First-principles data

At the HSE level, ScVNO (P4/mmm) (on the lattice of LuVNO) shows an average nearest-neighbor distance of 2.240 Å and an average of the 6 shortest interatomic distances from the Sc site of 2.281 Å.
At the SevenNet-l3i5 (machine-learned potential) level, orthorhombic Pt<sub>6</sub>NbTa<sub>2</sub>Mg<sub>3</sub> (Cmmm) shows a bulk modulus of 122 GPa.
According to r2SCAN+rVV10, Ba(PF6)2 (P1) has a stiffness matrix element C<sub>11</sub> of 36.2 GPa, a stiffness matrix element C<sub>12</sub> of 18.1 GPa, a stiffness matrix element C<sub>13</sub> of 10.8 GPa, a stiffness matrix element C<sub>22</sub> of 40.4 GPa, a stiffness matrix element C<sub>23</sub> of 9.3 GPa and a stiffness matrix element C<sub>33</sub> of 32.5 GPa.
According to r2SCAN+rVV10, triclinic C<sub>8</sub>H<sub>5</sub>N<sub>4</sub>NaO<sub>4</sub> (P-1) has a bulk-to-shear modulus ratio of 2.28, a longitudinal speed of sound of 4.22 km/s, a transverse acoustic velocity of 2.22 km/s, an average sound velocity of 2.48 km/s, a Debye temp. of 331 K and a minimum phonon thermal conductivity of 0.96 W/m-K.
At the r²SCAN level, hexagonal Al<sub>3</sub>Ga<sub>3</sub>Zn (P6<sub>3</sub>/m) shows a zz component of the Zn electric-field-gradient tensor in its principal axis system of 0.14 ×10²¹ V/m², a Zn quadrupolar asymmetry parameter η<sub>Q</sub> of 0.00, an absolute value of the nuclear quadrupole coupling constant of zinc of 0.409 MHz, a maximum zinc nuclear quadrupole resonance (NQR) frequency of 0.123 MHz, a zz component of the Ga electric-field-gradient tensor in its principal axis system of -2.26 ×10²¹ V/m² and a Ga quadrupolar asymmetry parameter η<sub>Q</sub> of 0.53.
At the r2SCAN+U level, orthorhombic TiLaO<sub>3</sub> shows an absolute value of the nuclear quadrupole coupling constant of titanium of 34.4 MHz and a maximum titanium nuclear quadrupole resonance (NQR) frequency of 6.70 MHz.
According to r²SCAN, tetragonal InPd<sub>5</sub>S (P4/mmm) has a zz component of the In electric-field-gradient tensor in its principal axis system of -0.93 ×10²¹ V/m², an In quadrupolar asymmetry parameter η<sub>Q</sub> of 0.00, an absolute value of the nuclear quadrupole coupling constant of indium of 17.3 MHz, a maximum indium nuclear quadrupole resonance (NQR) frequency of 2.88 MHz, a zz component of the S electric-field-gradient tensor in its principal axis system of 1.42 ×10²¹ V/m² and a S quadrupolar asymmetry parameter η<sub>Q</sub> of 0.00.
According to r²SCAN, Ni2IrZn4 (I4/mmm) has a nickel 3d occupation number per atom of 9.1, a Ni 3d-band center vs. E<sub>F</sub> (occupied states) of -1.54 eV, an iridium 5d occupation number per atom of 8.6, an Ir 5d-band center vs. E<sub>F</sub> (occupied states) of -3.00 eV, a zinc 3d occupation number per atom of 10 and a Zn 3d-band center vs. E<sub>F</sub> (occupied states) of -7.29 eV.
At the r2SCAN with HSE06 band edges level, a vacancy on the O sublattice (V<sub>O</sub>) in triclinic Ta<sub>2</sub>Bi<sub>4</sub>O<sub>11</sub> (P-1) (most favourable growth environment for this defect, position 2i, (x, y, z) = (0.48, 0.45, 0.69)) (remark: further charges may be stable) shows a formation energy for E<sub>F</sub> in the middle of the band gap of 0.61 eV.
According to r²SCAN, triclinic Ir<sub>2</sub>Rh<sub>5</sub>Fe<sub>2</sub> (P-1) has a zz component of the Fe electric-field-gradient tensor in its principal axis system of 1.21 ×10²¹ V/m².
At the TM level, rhombohedral GaCuSTe (R3m) shows an average DOS within approximately ±0.2 eV of the Fermi level of 0.140 states/eV per atom.
According to r2SCAN+rVV10 with HSE06 band edges, C at the Sb position (C<sub>Sb</sub>) in wurtzite GaSb (P6<sub>3</sub>mc) (in the growth environment that most promotes this defect) has a formation energy at the VBM for charge state 0 of 2.25 eV and a formation energy at the VBM for charge state -1 of 2.27 eV.